Computed values

Q: What does r2SCAN give for BaAu11Zn (space group C2/m)?
A: The formation energy relative to the convex hull is 14 meV atom⁻¹, the crystal binding energy relative to isolated atoms is 3.43 eV/atom, the DOS(EF) is 0.29 per eV per atom, the γ_band is 8.8 mJ/(mol K²), the ρ is 15.56 g/cm3 and the formation energy per atom including spin-orbit coupling is -0.257 eV/atom.